{"compound": "hexagonal ordered Hf0.5Ti0.5N", "space_group": "No. 194", "system": "(10-12) facet", "method": "r²SCAN", "work function [eV]": 3.62}
{"compound": "PdSi2", "space_group": "Cmce", "system": "(001) surface, ending in 2 Si over Si", "method": "r²SCAN", "work function [eV]": 4.73}
{"compound": "Sc2Fe2RuAl", "space_group": "Cmcm", "system": "(130) surface", "method": "r²SCAN", "work function [eV]": 3.62}
{"compound": "Hf2NbSi2", "space_group": "P4/mbm", "system": "(201) surface", "method": "r²SCAN", "work function [eV]": 4.29}
{"compound": "monoclinic Ti3TaOs5Ge", "space_group": "No. 11", "system": "(10-1) facet", "method": "r²SCAN", "work function [eV]": 3.96}
{"compound": "orthorhombic Ce2MnN3", "space_group": "No. 71", "system": "(001) facet", "method": "GGA-PBEsol", "work function [eV]": 2.28}
{"compound": "Au2Ag3Zn6", "system": "(001) film, about 10 Å thick (on the ordered crystal's own axes), with Cu for the outermost Au", "method": "GGA-PBEsol", "work function [eV]": 4.46}
{"compound": "tetragonal Ni2O(PO4)", "space_group": "No. 141", "system": "(101) facet, O-terminated, with 3 O beneath", "method": "r²SCAN", "work function [eV]": 8.60}
{"compound": "double perovskite La2CoIrO6", "system": "(11-3) facet", "method": "r²SCAN", "work function [eV]": 4.38}
{"compound": "hexagonal Sc6CoAl2", "space_group": "No. 189", "system": "(0001) facet, Sc3Al2-terminated, with Sc3Co beneath", "method": "r²SCAN", "work function [eV]": 3.18}
{"compound": "tetragonal Ca4La2As3O2", "space_group": "No. 139", "system": "(101) facet, 4.4 Å film", "method": "LDA", "work function [eV]": 2.10}
{"compound": "tetragonal Cu4As", "space_group": "No. 87", "system": "(110) facet, 8.2 Å film", "method": "N12", "work function [eV]": 4.79}
{"compound": "tetragonal ErB2C2", "space_group": "No. 127", "system": "(001) facet, B2C2-terminated, with Er beneath", "method": "r²SCAN", "work function [eV]": 5.53}
{"compound": "cubic La3TiO", "space_group": "No. 221", "system": "(111) facet", "method": "GGA-PBEsol", "work function [eV]": 3.31}
{"compound": "rhombohedral LiSnS2", "space_group": "No. 166", "system": "(10-10) facet, 6.5 Å film", "method": "HSE", "work function [eV]": 4.60}
{"compound": "Ba3Au2Ge4", "system": "thin film exposing the (001) face, about 9 Å thick (on the ordered crystal's own axes), with Ca for the outermost Ba", "method": "TM", "work function [eV]": 3.87}
{"compound": "monoclinic SrPt2InSb", "space_group": "No. 11", "system": "(010) facet, 4.5 Å film", "method": "HISS+SOC", "remark": "doubtful", "work function [eV]": 3.28}
{"compound": "tetragonal SrAu2ZnSn", "space_group": "No. 119", "system": "(101) facet, Zn-terminated, with Au beneath", "method": "r²SCAN", "work function [eV]": 4.19}
{"compound": "Hf4Ru3Ir", "system": "thin film exposing the (100) face, about 11 Å thick ({110} on the underlying cubic axes), with Pt for the outermost Ru", "method": "r²SCAN", "work function [eV]": 3.96}
{"compound": "tetragonal SrCu4SbP2", "space_group": "No. 123", "system": "(001) facet, terminated by a half-occupied layer of Sr, with P beneath", "method": "r²SCAN", "work function [eV]": 1.61}
{"compound": "monoclinic Ca2Pt2In", "space_group": "No. 15", "system": "(100) facet, 9.7 Å film", "method": "r2SCAN+SOC", "work function [eV]": 3.27}
{"compound": "hexagonal Ni7B3", "space_group": "No. 186", "system": "(10-11) facet, B-terminated, with 2 Ni beneath", "method": "r²SCAN", "work function [eV]": 4.90}
{"compound": "monoclinic Ru2CoNiGe4", "space_group": "No. 8", "system": "(010) facet, 5.6 Å film", "method": "HSEsol", "work function [eV]": 4.90}
{"compound": "Os2VGa", "space_group": "Fm-3m", "system": "(221) surface", "method": "r²SCAN", "work function [eV]": 4.37}